| Formula | Space group | Method | Result |
|---|---|---|---|
| HfS4Sn | Imma | PBE | volume of the conventional unit cell 577.6 Å³; number of atoms in the cell 24; volume per atom 24.07 Å³ |
| WC-type molybdenum monophosphide | - | LDA | volume of the conventional unit cell 27.94 Å³; number of formula units Z 1 |